Computed values

| formula | space group | theory | remark | result |
|---|---|---|---|---|
| rhombohedral Ge6AsTe6Br3 | R3m | vdW-DF-cx | - | cell volume V (hexagonal axes) 1503 Å³; number of formula units Z 3 |
| rhombohedral AgCu3O2 | R-3m | PBE+U | doubtful: it relaxed to a cell whose proportions differ from the given one's by over 8% | cell volume V (hexagonal axes, 18 atoms) 271.8 Å³ |